Computed values

Formula & Space group & Functional & Remark & Result \\
\hline
CuZrSi & No. 62 & r2SCAN & - & cell volume (12 atoms) 185.2 Å³; volume per atom 15.43 Å³ \\
Pb$_3$SnCs$_4$Br$_{12}$ & No. 229 & MACE-MPA-0 (machine-learned potential) & - & conventional cell volume (Z = 2) 1717 Å³; volume per atom 42.92 Å³ \\
Sn$_3$Ag$_2$SiAs$_6$ & No. 1 & PBEsol & - & cell volume 310.6 Å³; number of formula units Z 1; volume per atom 25.88 Å³ \\
iron monoaluminide & No. 74 & HSE06 & doubtful: it relaxed to a cell whose proportions differ from the given one's by over 8% & cell volume V (Z = 4) 106.5 Å³ \\